Computed values

Task: estimate the DFT (r2SCAN) result for VPt3Zn2 [P4/mmm].
Answer: shear modulus 85.5 GPa, tensile modulus 225 GPa, Poisson's ratio ν 0.31, mass density 14.9 g/cm3, bulk modulus 201 GPa and universal anisotropy 0.62

Task: estimate the DFT (r2SCAN) result for DyCo4B [P6/mmm].
Answer: shear modulus 78.0 GPa, tensile modulus 203 GPa, Poisson's ratio ν 0.30, mass density 9.27 g/cm3, bulk modulus 169 GPa and universal anisotropy 0.07

Task: estimate the DFT (r2SCAN) result for Zr2AuIn [P4/mmm].
Answer: shear modulus 45.4 GPa, tensile modulus 121 GPa, Poisson's ratio ν 0.33, mass density 9.91 g/cm3, bulk modulus 117 GPa and universal anisotropy 1.3

Q: What does r2SCAN+rVV10 give for ordered MgTe0.75Se0.25 [R3m]?
A: The shear modulus is 13.9 GPa, the tensile modulus is 37.4 GPa, the Poisson's ratio ν is 0.35, the mass density is 3.69 g/cm3, the bulk modulus is 40.8 GPa and the universal anisotropy is 1.1.

Task: estimate the DFT (r2SCAN) result for ordered Zr0.25Ti0.75Si [Pm].
Answer: shear modulus 101 GPa, tensile modulus 249 GPa, Poisson's ratio ν 0.23, mass density 4.64 g/cm3, bulk modulus 151 GPa and universal anisotropy 0.34

Task: estimate the DFT (r2SCAN) result for HfNi4Au [F-43m].
Answer: shear modulus 98.2 GPa, tensile modulus 255 GPa, Poisson's ratio ν 0.30, mass density 13.2 g/cm3, bulk modulus 211 GPa and universal anisotropy 0.05

In experiments on Y3Sc2Ga3O12 (garnet, Ia-3d), the Young's modulus is 218 GPa (single crystal, Nd,Cr-doped laser crystal).
Task: estimate the DFT (r2SCAN) result for Y3Sc2Ga3O12 garnet.
Answer: shear modulus 82 GPa and tensile modulus 210 GPa

Q: What does DFT (r2SCAN) give for WCrPt6 [P4/mmm]?
A: The shear modulus is 103 GPa, the tensile modulus is 273 GPa, the Poisson's ratio ν is 0.32, the mass density is 19.3 g/cm3, the bulk modulus is 256 GPa and the universal anisotropy is 0.56.

Task: estimate the r2SCAN+U result for MnBO3 [P-1].
Answer: shear modulus 80.5 GPa, tensile modulus 208 GPa, Poisson's ratio ν 0.29, mass density 4.14 g/cm3, bulk modulus 155 GPa and universal anisotropy 0.73

Task: estimate the DFT (r2SCAN) result for Ca3Al2P4 [C2/c].
Answer: shear modulus 39 GPa and tensile modulus 98 GPa

Task: estimate the DFT (r2SCAN) result for ZnSb2O4 [P42/mbc].
Answer: shear modulus 18 GPa and tensile modulus 49 GPa

Task: estimate the DFT (r2SCAN) result for Sr2Mg3In4Al [P-4m2].
Answer: shear modulus 22.7 GPa, tensile modulus 57.5 GPa, Poisson's ratio ν 0.27, mass density 4.51 g/cm3, bulk modulus 40.7 GPa and universal anisotropy 0.11

Q: What does r2SCAN+rVV10 give for P3N3Br3F3 [Cmc21]?
A: The shear modulus is 6.3 GPa, the tensile modulus is 16.0 GPa, the Poisson's ratio ν is 0.26, the mass density is 3.03 g/cm3, the bulk modulus is 10.9 GPa and the universal anisotropy is 1.4.

Q: What does DFT (r2SCAN) give for Sc6Fe16Si7 [I4/mmm]?
A: The shear modulus is 58 GPa and the tensile modulus is 150 GPa.

Experiment gives ZrN (Fm-3m) a shear modulus of 159 GPa (NaCl type) and a Young's modulus of 510 GPa (fcc).
Q: What does DFT (r2SCAN) give for rock-salt ZrN [Fm-3m]?
A: The shear modulus is 156.7 GPa and the tensile modulus is 392 GPa.

Q: What does DFT (r2SCAN) give for TiV2In [Fm-3m]?
A: The shear modulus is 36 GPa and the tensile modulus is 97 GPa.